hybrid DFT (HSE06) run on FeCaSrBaO₅ (space group Imm2, orthorhombic), at p = 4 GPa finished: density of states within about 0.2 eV of the Fermi level = 0.079 states/eV per atom, spin polarisation near the Fermi level = -54.56 %, largest spin moment on one atom = 2.647 μB
optPBE-vdW run on Zn₇Ta (space group Fm3̄m, cubic) finished: density of states within about 0.2 eV of the Fermi level = 0.320 states/eV per atom
hybrid DFT (HSE06) run on Ca4Au (space group Pm-3m), on the lattice of Ca4Ni finished: density of states within about 0.2 eV of the Fermi level = 0.954 states/eV per atom
hybrid DFT (HSE06) run on Mo₂WGe₆ (space group Immm, orthorhombic) finished: density of states within about 0.2 eV of the Fermi level = 0.086 states/eV per atom